C20H18O2 (P21/c, No. 14) | r2SCAN+rVV10 | electric field gradient (EFG) Vzz at oxygen nuclei 17.5 ×10²¹ V/m² | EFG asymmetry parameter η at the O site 0.72 | abs(CQ) for O 10.9 MHz | highest O NQR frequency 3.01 MHz
FeThAsN (P4/nmm, No. 129) | r²SCAN | electric field gradient (EFG) Vzz at arsenic nuclei -2.02 ×10²¹ V/m² | EFG asymmetry parameter η at the As site 0.31 | abs(CQ) for As 15.2 MHz | highest As NQR frequency 7.72 MHz | electric field gradient (EFG) Vzz at nitrogen nuclei 0.85 ×10²¹ V/m² | EFG asymmetry parameter η at the N site 0.34
Lu2PoS2 (Immm) | r2SCAN+rVV10 | electric field gradient (EFG) Vzz at sulfur nuclei -0.49 ×10²¹ V/m² | EFG asymmetry parameter η at the S site 0.22 | abs(CQ) for S 0.825 MHz | highest S NQR frequency 0.416 MHz
ZnNi2 (C2/m, No. 12) | r²SCAN | electric field gradient (EFG) Vzz at zinc nuclei -1.69 ×10²¹ V/m² | EFG asymmetry parameter η at the Zn site 0.99 | abs(CQ) for Zn 4.98 MHz | highest Zn NQR frequency 1.32 MHz
AlZn2AgS4 (I-42m, No. 121) | r²SCAN | electric field gradient (EFG) Vzz at aluminum nuclei -0.81 ×10²¹ V/m² | EFG asymmetry parameter η at the Al site 0.00 | abs(CQ) for Al 2.88 MHz | highest Al NQR frequency 0.865 MHz | electric field gradient (EFG) Vzz at sulfur nuclei -4.40 ×10²¹ V/m² | EFG asymmetry parameter η at the S site 0.09
MgTlSbTe3 (P21/m, No. 11) | r2SCAN+rVV10 | electric field gradient (EFG) Vzz at thallium nuclei 6.77 ×10²¹ V/m² | EFG asymmetry parameter η at the Tl site 0.17 | electric field gradient (EFG) Vzz at magnesium nuclei 0.31 ×10²¹ V/m² | EFG asymmetry parameter η at the Mg site 0.03 | abs(CQ) for Mg 1.49 MHz | highest Mg NQR frequency 0.447 MHz
KYNb6F18 (R3) | r²SCAN | electric field gradient (EFG) Vzz at potassium nuclei -0.175 ×10²¹ V/m² | EFG asymmetry parameter η at the K site 0.00 | abs(CQ) for K 0.256 MHz | highest K NQR frequency 0.128 MHz | electric field gradient (EFG) Vzz at yttrium nuclei -1.99 ×10²¹ V/m² | EFG asymmetry parameter η at the Y site 0.00
AlCuBa (P213, No. 198) | r²SCAN | electric field gradient (EFG) Vzz at barium nuclei -4.44 ×10²¹ V/m² | EFG asymmetry parameter η at the Ba site 0.00 | abs(CQ) for Ba 25.3 MHz | highest Ba NQR frequency 12.7 MHz | electric field gradient (EFG) Vzz at copper nuclei 6.60 ×10²¹ V/m² | EFG asymmetry parameter η at the Cu site 0.00
OsTl2KCl8 (P2/m, No. 10) | r2SCAN+rVV10 | electric field gradient (EFG) Vzz at potassium nuclei -1.37 ×10²¹ V/m² | EFG asymmetry parameter η at the K site 0.71 | abs(CQ) for K 2.00 MHz | highest K NQR frequency 1.08 MHz | electric field gradient (EFG) Vzz at thallium nuclei 15.6 ×10²¹ V/m² | EFG asymmetry parameter η at the Tl site 0.69
Ce3KS6 (P21/m, No. 11) | r2SCAN+rVV10 | electric field gradient (EFG) Vzz at potassium nuclei -0.17 ×10²¹ V/m² | EFG asymmetry parameter η at the K site 0.17 | abs(CQ) for K 0.244 MHz | highest K NQR frequency 0.123 MHz
Sc5Sb2Te2 (Cmce, No. 64) | r²SCAN | electric field gradient (EFG) Vzz at antimony nuclei 5.28 ×10²¹ V/m² | EFG asymmetry parameter η at the Sb site 0.54 | abs(CQ) for Sb 69.4 MHz | highest Sb NQR frequency 19.8 MHz | electric field gradient (EFG) Vzz at tellurium nuclei 2.19 ×10²¹ V/m² | EFG asymmetry parameter η at the Te site 0.68
Sn2PtRhBa (P4/nmm, No. 129) | r²SCAN | electric field gradient (EFG) Vzz at barium nuclei 1.37 ×10²¹ V/m² | EFG asymmetry parameter η at the Ba site 0.00 | abs(CQ) for Ba 7.81 MHz | highest Ba NQR frequency 3.91 MHz | EFG asymmetry parameter η at the Rh site 0.00